InLaRh (P6̄2m, #189) was studied in r2SCAN, where its V(300 K) equals 23.56 Å^3/atom, its theoretical density at a temperature of 300 K equals 8.38 g/cm3, its static bulk modulus B0 equals 90 GPa, its bulk modulus at 0 K equals 89 GPa, its bulk modulus at 300 K equals 85 GPa and its heat capacity Cp at 300 K equals 77.1 J/(mol K).
Ag₄O₄STe (P2₁3, #198) was studied in r2SCAN, where its V(300 K) equals 16.98 Å^3/atom, its theoretical density at a temperature of 300 K equals 6.41 g/cm3, its static bulk modulus B0 equals 44 GPa, its bulk modulus at 0 K equals 43 GPa, its bulk modulus at 300 K equals 40 GPa and its heat capacity Cp at 300 K equals 204 J/(mol K).